Simulation summary

* kesterite Ag₂ZnGeS₄: QSGW with the vertex vertex-corrected QSGW band gap 2.57 eV, smallest direct gap in vertex-corrected quasiparticle self-consistent GW 2.57 eV; vs measured: Ag2ZnGeS4 (phase not stated): band gap = 2.5 eV (powder); Ag2ZnGeS4 (tetragonal, I-42m): band gap = 2.5 eV